First-principles data

With r2SCAN0, we obtain for Pb3ZnSTe3 (R3m) a volume of the unit cell (hexagonal axes, Z = 3) of 871.9 Å³.